Simulation summary

r²SCAN run on La5Sc4Pt4 [I4/m] finished: field gradient Vzz (Sc) = 2.89 ×10²¹ V/m², field gradient's asymmetry (Sc) = 0.42, quadrupole coupling size (Sc) = 15.4 MHz, highest NQR line (Sc) = 3.23 MHz
SOGGA run on (110) La4Pd2Sn5 surface [C2/m, monoclinic], film thickness 12.9 Å (remark: doubtful: it includes the strain energy of another functional's geometry) finished: surface energy = 1.24 J/m²
r2SCAN+rVV10 run on SrBiMn2O6 [I4mm, tetragonal] finished: magnetic moment = 0.70 μB per atom
r2SCAN+rVV10 with HSE06 band edges run on BeS(110) [F-43m] deposited on ZrO2(110) [Fm-3m] finished: valence offset (film less substrate) = 1.73 eV, conduction offset (film less substrate) = 0.81 eV
r2SCAN shifted to the HSE06 gap + spin-orbit coupling run on Rb2NaI3 [Immm, orthorhombic] finished: refractive index at long wavelengths = 1.74, electronic permittivity = 3.04, refractive index at 589 nm = 1.79, birefringence at long wavelengths = 0.006, birefringence at 589 nm = 0.007, Abbe number = 25
r2SCAN+rVV10 run on (110) Cu3PTe4 surface [I-42m, tetragonal] finished: surface energy = 0.47 J/m²
diffusion Monte Carlo on cohesion (with LDA's fixed nodes, against r2SCAN+rVV10) run on MgB4 [Pnma, orthorhombic] finished: correction by diffusion Monte Carlo to the cohesive energy = -0.31 eV per atom
r²SCAN run on TlCu2O2(SeO4)2 [C2/m, monoclinic] finished: spin polarisation of current = -100 %
r2SCAN+rVV10 run on C21H16NOP [P-1, triclinic] finished: formation energy = -0.04 eV per atom
r²SCAN run on La3MgSn12 [P4/mmm, tetragonal] finished: unscreened plasma energy of free electrons = 5.53 eV, least unscreened plasma energy over polarisations = 5.48 eV, lowest plasmon = 13.36 eV, plasmonic quality −ε1/ε2 at 633 nm = 1.0, sunlight absorbed by an opaque piece = 22 %, daylight through a 10 nm film = 19 %
r²SCAN run on MgTiPt4Zn2 [P4/mmm, tetragonal] finished: wavelength (dip in reflectance) = 550 nm, reflectance (dip in reflectance) = 49 %
r²SCAN run on WC/BeTe(110) finished: interface energy = 2.57 J/m²
r2SCAN+U shifted to the HSE06 gap run on CaV4O9 [P4/n, tetragonal] finished: refractive index at 589 nm (across c) = 1.93, refractive index at 589 nm (along c) = 2.20
r2SCAN+rVV10 with HSE06 band edges run on Fm-3m CaF2(111) on Fdd2 Au2O3(100) finished: valence offset (film less substrate) = -2.16 eV, conduction offset (film less substrate) = 4.84 eV
r2SCAN+rVV10 run on CsPr2Ag3Te5 [Cmcm] (remark: without LO-TO splitting) finished: highest zone-center phonon = 157 cm⁻¹
r²SCAN run on YTaN2 [R-3m] finished: states at the Fermi level = 0.32 per eV per atom